- monoclinic ordered Hf₀.₇₅Ti₀.₂₅SSe (#8): r2SCAN+rVV10 unit cell volume (24 atoms) 556.2 Å³
- tetragonal AlRu₂Ti (#123): DFT (LDA) conventional cell volume 53.57 Å³, number of formula units Z 1, volume per atom 13.39 Å³
- rhombohedral barium titanium oxide: DFT-PBEsol unit cell volume (hexagonal axes) 192.0 Å³, number of atoms in the cell 15, volume per atom 12.80 Å³
- tetragonal Ni₃V (#139): DFT (r2SCAN) volume of the unit cell (16 atoms) 174.2 Å³
- Ru4FeAl3 (P4/mmm): DFT (r2SCAN) cell volume V (Z = 1) 105.1 Å³
- LiBrF (I4/mmm): DFT-PBEsol unit cell volume (12 atoms) 204.3 Å³
- rock-salt indium monoselenide (#225): MS-B86bl unit cell volume (Z = 4) 203.5 Å³
- cubic KSb₂ (#227): PET-OMAD-S (machine-learned potential) unit-cell volume (Z = 8) 739.9 Å³
- triclinic Ga₃La₈N₁₂Tl (#2): r2SCAN+rVV10 conventional cell volume (48 atoms) 763.2 Å³
- cubic LaP₁₂Ru₄ (#204): RPBE volume of the unit cell (34 atoms) 540.9 Å³, volume per atom 15.91 Å³
- ZrTi2Ni9 (R-3m): DFT-PBE cell volume (hexagonal axes) 437.4 Å³, number of atoms in the cell 36
- monoclinic Ni₅Si₃Sr₂ (#11): r2SCAN+rVV10 unit cell volume (Z = 2) 338.0 Å³, volume per atom 16.90 Å³
- cubic Ir₃Mo (#221): DFT-PBEsol volume of the unit cell 57.05 Å³, number of formula units Z 1, volume per atom 14.26 Å³
- orthorhombic In₂N₄SiZn (#42): DFT (r2SCAN) unit cell volume 408.6 Å³, number of atoms in the cell 32
- Al3As2Sb (P3m1): DFT (r2SCAN) unit cell volume (Z = 1) 149.9 Å³
- monoclinic C₂SiW (#8): DFT-PBEsol unit-cell volume 460.6 Å³, number of atoms in the cell 40
- rhombohedral BrIN₂Sr₄ (#166): DFT (LDA) volume of the unit cell (hexagonal axes) 578.6 Å³, number of formula units Z 3
- tetragonal OSSn₂ (#115): DFT (LDA) unit cell volume 82.73 Å³, number of formula units Z 1
- tetragonal Ag₂NiSn (#129): DFT-PBE volume of the conventional unit cell 137.0 Å³, number of atoms in the cell 8
- Cs2HgAsBr6 (Fm-3m): r2SCAN+rVV10 unit cell volume (Z = 4) 1351 Å³
- tetragonal CGe₃ (#115): GFN1-xTB (tight binding) unit cell volume 73.11 Å³, number of atoms in the cell 4, volume per atom 18.28 Å³
- tetragonal CrSe₄V₄ (#87): DFT-PBEsol conventional cell volume (18 atoms) 290.3 Å³
- GdCoPbSi2 (Fmm2): PET-OMat-S (machine-learned potential) unit cell volume 383.6 Å³, number of atoms in the cell 20, volume per atom 19.18 Å³
- rhombohedral BiBr₆CsNa₂ (#146): PET-OMat-S (machine-learned potential) cell volume (hexagonal axes) 1123 Å³, number of atoms in the cell 30
- Ta4W5 (I4/mmm): PET-OMAD-S (machine-learned potential) volume of the conventional unit cell 296.6 Å³, number of formula units Z 2
- rhombohedral BY₅ (#166): DFT (r2SCAN) cell volume (hexagonal axes, 18 atoms) 527.8 Å³
- hexagonal potassium astatide (#194): MS-B86bl volume of the unit cell (4 atoms) 266.3 Å³
- MgCdZn3Se5 (R3m): DFT-PBEsol unit cell volume (hexagonal axes) 725.3 Å³, number of atoms in the cell 30
- NaFe2F6 (Cm): r2SCAN+rVV10 cell volume 457.6 Å³, number of atoms in the cell 36
- monoclinic CrO₉V₃ (#15): r2SCAN+U conventional cell volume (Z = 4) 779.0 Å³, volume per atom 14.98 Å³
- monoclinic O₄₈RhTi₂₃ (#8): r2SCAN+U volume of the conventional unit cell 1727 Å³, number of atoms in the cell 144
- trigonal In₂MoO₆ (#150): r2SCAN+rVV10 unit cell volume (27 atoms) 326.4 Å³